Computed values

## Cu4Y3As4O2 (No. 139)
DFT-r2SCAN results
average interband ε₂ between 800 and 2500 nm: 15

## V2TaP (No. 63)
DFT-r2SCAN results
average interband ε₂ between 800 and 2500 nm: 43

## AgPtLa (No. 63)
DFT-r2SCAN results
average interband ε₂ between 800 and 2500 nm: 24

## TaTiB (No. 63)
DFT-r2SCAN results
average interband ε₂ between 800 and 2500 nm: 27

## Sr2Ag3AlGe4 (P-4m2)
DFT-r2SCAN results
average interband ε₂ between 800 and 2500 nm: 18

## Ir4Ta3Ti (No. 123)
DFT-r2SCAN results
average interband ε₂ between 800 and 2500 nm: 24

## dititanium trisulfide (No. 148)
DFT-r2SCAN results
average interband ε₂ between 800 and 2500 nm: 20

## ZnIrHf2 (No. 11)
DFT-r2SCAN results
average interband ε₂ between 800 and 2500 nm: 34